Task: estimate the r²SCAN+U, with Eu²⁺ and U = 5 eV result for Eu₂RhIr [#225] (U: 5, valence: 2).
Answer: r2SCAN+U energy of the highest occupied 4f state -0.5 eV and lowest empty 4f level in r2SCAN+U 9.4 eV